Ir3Ge (No. 140) / SevenNet-0 (machine-learned potential) / cell volume V (Z = 4) 232.0 Å³ / volume per atom 14.50 Å³
Cu2InGaS4 (I-4) / DFT (PBE) / cell volume V (16 atoms) 333.9 Å³
GaCoNa2O4 (No. 166) / hybrid DFT (HSE06) / cell volume V (hexagonal axes) 233.5 Å³ / number of atoms in the cell 24 / volume per atom 9.730 Å³
silica (No. 152) / DFT-LDA / cell volume V (9 atoms) 110.9 Å³
Fe5WTa6 (No. 65) / DFT (r2SCAN) / cell volume V (24 atoms) 355.7 Å³
VAlSe4 (No. 10) / PBE+D3(BJ) / cell volume V (6 atoms) 121.3 Å³
Fe7CoSr8O24 (No. 221) / r²SCAN+U / cell volume V (Z = 1) 455.2 Å³ / volume per atom 11.38 Å³
ZnAgRbS2 (No. 15) / r²SCAN+D4+SOC / cell volume V (Z = 4) 472.7 Å³